Computed values

compound, functional, remark, gravimetric density [g/cm^3], energy of formation from the elements [eV/atom]
Co0.48Fe0.31B0.15Zr0.06 amorphous alloy, DFT (r2SCAN), a learned potential made the glass, 7.899, -0.018